Computed values

Within r²SCAN, AgAlSe2 (space group Cm) is found to have a cell volume V of 200.5 Å³, a number of formula units Z of 2 and a volume per atom of 25.06 Å³.